| crystal | space group | functional | result |
|---|---|---|---|
| K2BaPbF8 | P2/m, no. 10 | r2SCAN meta-GGA | unit-cell volume 212.0 Å³; number of atoms in the cell 12 |
| In2AlAs2Sb | P3m1, no. 156 | r2SCAN+SOC | unit-cell volume 172.1 Å³; number of atoms in the cell 6 |
| HgSe | Cmc21 | DFT-LDA | unit-cell volume (8 atoms) 225.1 Å³ |
| FrZnAs | P-6m2, no. 187 | GGA-PBEsol | unit-cell volume (Z = 1) 91.83 Å³ |
| CsPt | Cmcm | GGA-PBE | unit-cell volume (Z = 4) 304.0 Å³ |
| CuNb2S5O | P1, no. 1 | optPBE-vdW | unit-cell volume (9 atoms) 193.9 Å³; volume per atom 21.55 Å³ |
| CsLaCdS3 | Cmcm, no. 63 | PET-MAD-S 1.6+D3(BJ) (machine-learned potential) | unit-cell volume (24 atoms) 731.5 Å³ |
| CaBi2ZrS6 | P2/c, no. 13 | r2SCAN meta-GGA | unit-cell volume (20 atoms) 533.0 Å³ |
| LiTaO3 | P4/mbm, no. 127 | PET-MAD-S 1.6 (machine-learned potential) | unit-cell volume (10 atoms) 113.2 Å³; volume per atom 11.32 Å³ |
| Sn2SSe | P4/mmm, no. 123 | PET-OMat-S (machine-learned potential) | unit-cell volume 105.5 Å³; number of formula units Z 1 |
| PtNi3Si4 | Pm, no. 6 | PET-OMat-S (machine-learned potential) | unit-cell volume 103.7 Å³; number of atoms in the cell 8; volume per atom 12.97 Å³ |
| WB2 | R-3m, no. 166 | r2SCAN meta-GGA | unit-cell volume (hexagonal axes, 18 atoms) 164.7 Å³ |
| WRuCu | I4mm | GGA-PBEsol | unit-cell volume 81.45 Å³; number of atoms in the cell 6 |
| TaNbO5 | Pmn2_1, no. 31 | GGA-PBE | unit-cell volume (Z = 2) 199.1 Å³; volume per atom 14.22 Å³ |
| InGa2As3 | P3m1, no. 156 | GFN1-xTB (tight binding) | unit-cell volume (12 atoms) 296.1 Å³ |
| Li2MnCl4 | Cmmm, no. 65 | GGA-PBEsol | unit-cell volume 267.1 Å³; number of formula units Z 2 |
| In5N4Sb | R3m, no. 160 | r2SCAN meta-GGA | unit-cell volume (hexagonal axes) 574.5 Å³; number of atoms in the cell 30; volume per atom 19.15 Å³ |
| Mg2Pb3S4Se | Imm2, no. 44 | GGA-PBEsol | unit-cell volume 463.8 Å³; number of atoms in the cell 20 |
| Ti4W | I4/m, no. 87 | EAM (force field) | unit-cell volume 173.1 Å³; number of atoms in the cell 10 |
| BaSr3PBr5 | Imm2 | MACE-MPA-0+D3(BJ) (machine-learned potential) | unit-cell volume 678.6 Å³; number of formula units Z 2 |
| NaIO2F2 | Cmcm, no. 63 | r2SCAN meta-GGA | unit-cell volume 372.7 Å³; number of formula units Z 4 |
| DySF | P4/nmm, no. 129 | r2SCAN+rVV10 | unit-cell volume 95.16 Å³; number of formula units Z 2 |
| LaCe2Y3S6 | C2/m, no. 12 | r2SCAN meta-GGA | unit-cell volume (24 atoms) 548.9 Å³ |
| K3Ta2AsSe11 | Cc, no. 9 | r2SCAN0 | unit-cell volume 1961 Å³; number of formula units Z 4; volume per atom 28.84 Å³ |